Calculated properties

Formula; Symmetry; Theory; Result
Ti7Ni6; R-3m; PBEsol; "unit cell volume (hexagonal axes) 514.7 Å³; number of formula units Z 3; volume per atom 13.20 Å³"
CuLi2Sn; Fm-3m; LDA; "unit cell volume 229.7 Å³; number of formula units Z 4"
BePbS2; C2/m; PET-OMAD-S (machine-learned potential); cell volume V (24 atoms) 493.2 Å³
HfSnS3; Pnma; r2SCAN+rVV10; "conventional cell volume 473.6 Å³; number of formula units Z 4"